Calculated properties

compound & functional & remark & Allen-Feldman thermal conductivity at 300 K [W/(m K)] & thermal diffusivity at 300 K [mm²/s] \\
\hline
a-Sb₃₃Ge₃₂Te₃₅ & r²SCAN+rVV10 & a learned potential made the glass; this method failed its lab check; its conductivities tend to be low & 0.159 & 0.124 \\
amorphous 69HfO₂–31SrO (mol%) & r²SCAN+rVV10 & a learned potential made the glass; this method failed its lab check; its conductivities tend to be low & 0.692 & 0.304 \\
amorphous Si67Li33 oxide & r²SCAN+rVV10 & a learned potential made the glass; this method failed its lab check; its conductivities tend to be low & 1.01 & 0.501 \\
a-Hf₀.₉₂Al₀.₀₈O₁.₂₆₁N₀.₄₆₆ & r²SCAN+rVV10 & a learned potential made the glass; this method failed its lab check; its conductivities tend to be low & 0.813 & 0.324 \\
amorphous 78.8ZnO–21.2In₂O₃ (mol%) & r²SCAN+rVV10 & a learned potential made the glass; this method failed its lab check; its conductivities tend to be low & 0.795 & 0.298 \\
amorphous 59SiO₂–20.5Al₂O₃–20.5MgO (mol%) & r²SCAN+rVV10 & a learned potential made the glass; this method failed its lab check; its conductivities tend to be low & 1.07 & 0.519 \\
amorphous 46.7SnO₂–17.3In₂O₃–16Ga₂O₃–20SiO₂ (mol%) & r²SCAN+rVV10 & a learned potential made the glass; this method failed its lab check; its conductivities tend to be low & 0.720 & 0.301 \\
a-In₂₀Ga₂₀O₆₀ & r²SCAN+rVV10 & a learned potential made the glass; this method failed its lab check; its conductivities tend to be low & 0.778 & 0.310 \\
a-Si₀.₈₄Sr₀.₁₆O₀.₃₄₉N₀.₉₉₄ & r²SCAN+rVV10 & a learned potential made the glass; this method failed its lab check; its conductivities tend to be low & 0.946 & 0.488 \\
a-Se₅₀Te₅₀ & r²SCAN+rVV10 & a learned potential made the glass; this method failed its lab check; its conductivities tend to be low & 0.142 & 0.118 \\
a-As₃₄Ge₁₅Se₅₁ & r²SCAN+rVV10 & a learned potential made the glass; this method failed its lab check; its conductivities tend to be low & 0.150 & 0.111 \\
a-In₁₆As₇Se₇₇ & r²SCAN+rVV10 & a learned potential made the glass; this method failed its lab check; its conductivities tend to be low & 0.153 & 0.110 \\